DFT results

Calculations on Ca2RhAgN (space group P4/mmm) with r²SCAN yield a distance to the convex hull of 10 meV per atom, a cohesive energy of the solid of 4.06 eV atom⁻¹, a DOS at the Fermi level of 0.39 per eV per atom, an unenhanced Sommerfeld coefficient γ of 4.55 mJ/(mol K²) and a density ρ of 5.29 g/cm³.
With r²SCAN, we obtain for TaSiAs (space group P4/nmm) a distance to the convex hull of 0.0 meV per atom, a cohesive energy of the solid of 5.71 eV atom⁻¹, a DOS at the Fermi level of 0.24 per eV per atom, an unenhanced Sommerfeld coefficient γ of 1.71 mJ/(mol K²), a density ρ of 9.77 g/cm³ and a ΔH_f (incl. SOC) of -0.543 eV atom⁻¹.
With r²SCAN+rVV10, we obtain for Sm3Au3Bi4 (space group I-43d) a vibrational entropy at 50 K of 96 J/(mol K), a vibrational entropy at 100 K of 225 J/(mol K), a vibrational entropy at 200 K of 385 J/(mol K), a vibrational entropy at 298 K of 482 J/(mol K), a vibrational entropy at 600 K of 655 J/(mol K) and a vibrational entropy at 1000 K of 782 J/(mol K).
Calculations on PdSn3 with Ni on 4 of 8 Pd sites with r²SCAN yield a relative formation volume of -7.31 %, a ΔH_f of -0.2069 eV/atom and an energy relative to competing phases of 0.0219 eV/atom.
Calculations on LiCa3Ni4H12 (space group Im-3m) (element: Li) with a learned potential, harmonic, on a structure that the potential relaxed and DFT didn't yield a MLIP ratio of the top to the bottom of the first phonon gap (1 if gapless) of 2.06, a ZPE (MLIP) of 124.9 meV per atom, a vibrational entropy at 298 K from a machine-learning potential of 250 J/(mol K), a MLIP-predicted mean lithium phonon frequency of 188 cm⁻¹ and a one-dimensional root-mean-square displacement of lithium at 298 K (MLIP) of 0.183 Å.
With r²SCAN, we obtain for Sr2PtAu3 (space group Pmm2) a distance to the convex hull of 63 meV per atom, a cohesive energy of the solid of 4.02 eV atom⁻¹, a DOS at the Fermi level of 0.33 per eV per atom, an unenhanced Sommerfeld coefficient γ of 4.68 mJ/(mol K²), a density ρ of 10.62 g/cm³ and a ΔH_f (incl. SOC) of -0.749 eV atom⁻¹.
Calculations on cubic aluminum antimonide (AlSb) with r²SCAN+rVV10, quasi-harmonic to first order, at constant pressure, with the electrons' part, if any yield a r2SCAN isobaric heat capacity at 300 K of 45.4 J/(mol K). In experiments on AlSb (F-43m), the heat capacity is 46.4 J/(mol K) (zincblende, 298.15 K).
Calculations on La2Cu3Ga5 (space group P-4m2) with r²SCAN yield a distance to the convex hull of 74 meV per atom, a cohesive energy of the solid of 3.86 eV atom⁻¹, a DOS at the Fermi level of 0.38 per eV per atom, an unenhanced Sommerfeld coefficient γ of 9.0 mJ/(mol K²) and a density ρ of 7.19 g/cm³.
Calculations on CoB2O4 (cobalt metaborate) (space group C2/c) with r²SCAN+U yield a vibrational entropy at 50 K of 2.1 J/(mol K), a vibrational entropy at 100 K of 11.9 J/(mol K), a vibrational entropy at 200 K of 41.3 J/(mol K), a vibrational entropy at 298 K of 73.5 J/(mol K), a vibrational entropy at 600 K of 158.2 J/(mol K) and a vibrational entropy at 1000 K of 236.6 J/(mol K).
With PBEsol+DMFT, we obtain for Rh3Ni (space group R-3m) (on the lattice of Co3Ni) a Sommerfeld coefficient γ of 16.336 mJ/(mol K²).
With r²SCAN+rVV10, we obtain for C8H16N2O8S2 (space group P-1) a molar heat capacity at constant volume at 50 K of 79 J/(mol K), a molar heat capacity at constant volume at 100 K of 173 J/(mol K), a molar heat capacity at constant volume at 200 K of 277 J/(mol K), a molar heat capacity at constant volume at 298 K of 360 J/(mol K), a molar heat capacity at constant volume at 600 K of 562 J/(mol K) and a molar heat capacity at constant volume at 1000 K of 702 J/(mol K).
Calculations on BaAg2Ga5 (space group Immm) with r²SCAN yield a distance to the convex hull of 99 meV per atom, a cohesive energy of the solid of 2.97 eV atom⁻¹, a DOS at the Fermi level of 0.34 per eV per atom, an unenhanced Sommerfeld coefficient γ of 6.32 mJ/(mol K²) and a density ρ of 6.91 g/cm³.
With PBEsol+DMFT, we obtain for PdPbI6 (space group R-3m) a Sommerfeld coefficient γ of 5.864 mJ/(mol K²).
With r²SCAN, we obtain for Nb9Pt4Ge (space group I4/mcm) a distance to the convex hull of 18 meV per atom, a cohesive energy of the solid of 6.58 eV atom⁻¹, a DOS at the Fermi level of 0.79 per eV per atom, an unenhanced Sommerfeld coefficient γ of 26.0 mJ/(mol K²), a density ρ of 11.82 g/cm³ and a ΔH_f (incl. SOC) of -0.546 eV atom⁻¹.
With r²SCAN+rVV10, we obtain for Rb2LiVS4 (space group Fddd) a molar heat capacity at constant volume at 50 K of 69.6 J/(mol K), a molar heat capacity at constant volume at 100 K of 114.4 J/(mol K), a molar heat capacity at constant volume at 200 K of 158.4 J/(mol K), a molar heat capacity at constant volume at 298 K of 176.8 J/(mol K), a molar heat capacity at constant volume at 600 K of 192.8 J/(mol K) and a molar heat capacity at constant volume at 1000 K of 196.8 J/(mol K).
With PBEsol+DMFT, we obtain for PdPtCu2O4 (space group P2/m) (uniaxial [001] strain of -1%) a Sommerfeld coefficient γ of 35.208 mJ/(mol K²).